{"formula": "CuHgSeBr", "sg": "Pmma, No. 51", "case": "bromine self-interstitial, chemical potentials set by the host's decomposition products", "xc": "r2SCAN+rVV10 with HSE06 band edges", "formation energy with Fermi level at valence band top (charge -1) [eV]": 3.12}
{"formula": "Cd2GeSiAs4", "sg": "I-4, No. 82", "case": "antisite germanium on the silicon sublattice, under the most favorable growth conditions for the defect", "xc": "r2SCAN+rVV10 with HSE06 band edges", "formation energy with Fermi level at valence band top (charge +1) [eV]": 0.42, "formation energy with Fermi level at valence band top (charge 0) [eV]": 0.01, "formation energy with Fermi level at valence band top (charge -1) [eV]": 1.99}